Calculated properties

| Crystal | Symmetry | Theory | Result |
|---|---|---|---|
| lanthanum tantalum oxynitride | P2<sub>1</sub>/c | r2SCAN meta-GGA | V<sub>zz</sub>(La) -12.0 ×10²¹ V/m²; EFG asymmetry parameter η at the La site 0.11; modulus of the lanthanum nuclear quadrupole coupling e²Qq/h 60.0 MHz; highest-frequency La NQR line 12.8 MHz; V<sub>zz</sub>(Ta) -17.5 ×10²¹ V/m²; EFG asymmetry parameter η at the Ta site 0.05 |
| BiPd<sub>5</sub>Sc<sub>6</sub> | Immm | r2SCAN meta-GGA | V<sub>zz</sub>(Bi) -4.81 ×10²¹ V/m²; EFG asymmetry parameter η at the Bi site 0.79; modulus of the bismuth nuclear quadrupole coupling e²Qq/h 49.0 MHz; highest-frequency Bi NQR line 7.75 MHz |
| La2Fe2C2N | C2/m | r2SCAN meta-GGA | V<sub>zz</sub>(C) -0.93 ×10²¹ V/m²; EFG asymmetry parameter η at the C site 0.99; V<sub>zz</sub>(N) 1.42 ×10²¹ V/m²; EFG asymmetry parameter η at the N site 0.60; modulus of the nitrogen nuclear quadrupole coupling e²Qq/h 0.702 MHz; highest-frequency N NQR line 0.631 MHz |
| Sr<sub>2</sub>P<sub>7</sub>I | P2<sub>1</sub>3 | r²SCAN+rVV10 | V<sub>zz</sub>(I) -8.56 ×10²¹ V/m²; EFG asymmetry parameter η at the I site 0.00; modulus of the iodine nuclear quadrupole coupling e²Qq/h 142 MHz; highest-frequency I NQR line 42.7 MHz |
| CoMnLaP<sub>2</sub> | I-4m2 | r2SCAN meta-GGA | V<sub>zz</sub>(P) -2.55 ×10²¹ V/m²; EFG asymmetry parameter η at the P site 0.22 |
| Mg2InNbN4 | Pmn21 | r2SCAN meta-GGA | V<sub>zz</sub>(Mg) 0.44 ×10²¹ V/m²; EFG asymmetry parameter η at the Mg site 0.88; modulus of the magnesium nuclear quadrupole coupling e²Qq/h 2.13 MHz; highest-frequency Mg NQR line 0.573 MHz; V<sub>zz</sub>(In) -4.01 ×10²¹ V/m²; EFG asymmetry parameter η at the In site 0.28 |
| SnYRbCl<sub>6</sub> | P312 | r²SCAN+rVV10 | V<sub>zz</sub>(Rb) 0.36 ×10²¹ V/m²; EFG asymmetry parameter η at the Rb site 0.00; modulus of the rubidium nuclear quadrupole coupling e²Qq/h 1.17 MHz; highest-frequency Rb NQR line 0.585 MHz; V<sub>zz</sub>(Y) 0.28 ×10²¹ V/m²; EFG asymmetry parameter η at the Y site 0.00 |
| V<sub>4</sub>MgCu<sub>3</sub>O<sub>14</sub> | P1 | r²SCAN+U | V<sub>zz</sub>(Mg) 1.47 ×10²¹ V/m²; EFG asymmetry parameter η at the Mg site 0.36; modulus of the magnesium nuclear quadrupole coupling e²Qq/h 7.10 MHz; highest-frequency Mg NQR line 2.08 MHz |
| Al<sub>8</sub>Ni<sub>4</sub>Ca | I4/mmm | r2SCAN meta-GGA | V<sub>zz</sub>(Ca) 0.74 ×10²¹ V/m²; EFG asymmetry parameter η at the Ca site 0.00; modulus of the calcium nuclear quadrupole coupling e²Qq/h 0.731 MHz; highest-frequency Ca NQR line 0.157 MHz; V<sub>zz</sub>(Ni) -2.65 ×10²¹ V/m²; EFG asymmetry parameter η at the Ni site 0.47 |
| CuNa<sub>2</sub>RbS<sub>2</sub> | I4/mmm | r²SCAN+rVV10 | V<sub>zz</sub>(S) 3.59 ×10²¹ V/m²; EFG asymmetry parameter η at the S site 0.00; modulus of the sulfur nuclear quadrupole coupling e²Qq/h 6.03 MHz; highest-frequency S NQR line 3.02 MHz |
| TiMgCsF<sub>6</sub> | Imma | r²SCAN+U | V<sub>zz</sub>(Cs) -1.45 ×10²¹ V/m²; EFG asymmetry parameter η at the Cs site 0.33; modulus of the cesium nuclear quadrupole coupling e²Qq/h 0.120 MHz; highest-frequency Cs NQR line 0.025 MHz; V<sub>zz</sub>(Mg) -1.37 ×10²¹ V/m²; EFG asymmetry parameter η at the Mg site 0.04 |
| Al<sub>5</sub>Ag<sub>7</sub>La | Imm2 | r2SCAN meta-GGA | V<sub>zz</sub>(La) 2.42 ×10²¹ V/m²; EFG asymmetry parameter η at the La site 0.22; modulus of the lanthanum nuclear quadrupole coupling e²Qq/h 12.1 MHz; highest-frequency La NQR line 2.57 MHz |
| PaNi<sub>2</sub>YO<sub>6</sub> | P2<sub>1</sub>/c | r²SCAN+U | V<sub>zz</sub>(Y) 9.90 ×10²¹ V/m²; EFG asymmetry parameter η at the Y site 0.53; V<sub>zz</sub>(Ni) 3.78 ×10²¹ V/m²; EFG asymmetry parameter η at the Ni site 0.12; modulus of the nickel nuclear quadrupole coupling e²Qq/h 14.8 MHz; highest-frequency Ni NQR line 7.41 MHz |
| YRuZn | Imma | r2SCAN meta-GGA | V<sub>zz</sub>(Y) -2.43 ×10²¹ V/m²; EFG asymmetry parameter η at the Y site 0.30; V<sub>zz</sub>(Ru) -5.17 ×10²¹ V/m²; EFG asymmetry parameter η at the Ru site 0.23; modulus of the ruthenium nuclear quadrupole coupling e²Qq/h 57.5 MHz; highest-frequency Ru NQR line 17.1 MHz |
| FeZnSr<sub>2</sub>O<sub>6</sub> | Fm-3m | r²SCAN+U | V<sub>zz</sub>(Sr) 0.00 ×10²¹ V/m²; V<sub>zz</sub>(Zn) 0.00 ×10²¹ V/m²; V<sub>zz</sub>(Fe) 0.00 ×10²¹ V/m²; V<sub>zz</sub>(O) 10.2 ×10²¹ V/m²; EFG asymmetry parameter η at the O site 0.00; modulus of the oxygen nuclear quadrupole coupling e²Qq/h 6.33 MHz |
| IrAsS | Pca21 | r2SCAN meta-GGA | V<sub>zz</sub>(As) 26.8 ×10²¹ V/m²; EFG asymmetry parameter η at the As site 0.04; modulus of the arsenic nuclear quadrupole coupling e²Qq/h 201 MHz; highest-frequency As NQR line 101 MHz; V<sub>zz</sub>(S) 5.16 ×10²¹ V/m²; EFG asymmetry parameter η at the S site 0.10 |